Computed values

vacancy-ordered double perovskite Cl6Cs2Sn | r2SCAN | unit cell volume (36 atoms) 1143 Å³
Ag3Co [No. 139] | LDA (remark: not the ground state) | cell volume V 117.1 Å³ | number of formula units Z 2 | volume per atom 14.64 Å³
CdPb3 [No. 221] | PBEsol | volume of the unit cell 112.8 Å³ | number of atoms in the cell 4 | volume per atom 28.19 Å³
O17V7Zn [No. 5] | r2SCAN+U | unit cell volume (Z = 4) 1451 Å³ | volume per atom 14.51 Å³
Co2Gd6Sn [No. 71] | PBE | unit cell volume (Z = 4) 934.9 Å³
Si2Y3 [No. 148] | r2SCAN | volume of the unit cell (hexagonal axes) 1133 Å³ | number of formula units Z 9
Ca2FeI6 [No. 225] | PET-MAD-S 1.6 (machine-learned potential) | conventional cell volume (Z = 4) 1207 Å³ | volume per atom 33.52 Å³
AlF6In2Na [No. 225] | r2SCAN | unit cell volume (Z = 4) 571.6 Å³
IrAg [Cmmm] | PBE | cell volume V 64.02 Å³ | number of formula units Z 2
BSTa [No. 164] | r2SCAN+rVV10 | cell volume (6 atoms) 84.12 Å³
La2O6TiZn [No. 148] | r2SCAN | volume of the conventional unit cell (hexagonal axes, 30 atoms) 368.4 Å³
O2TiZr [No. 150] | MACE-MPA-0 (machine-learned potential) | volume of the unit cell 141.4 Å³ | number of formula units Z 3
AlB4NP4 [R3m] | GFN1-xTB (tight binding) | unit cell volume (hexagonal axes, Z = 3) 374.3 Å³
Ru7Si2O12 [C2/c] | HSE06 | unit cell volume (Z = 4) 873.3 Å³ | volume per atom 10.40 Å³
Ba2VO4 [I4/mmm] | PBE+U | volume of the conventional unit cell (14 atoms) 217.1 Å³
HfPtS6Sn [No. 156] | optB88-vdW | conventional cell volume 193.1 Å³ | number of formula units Z 1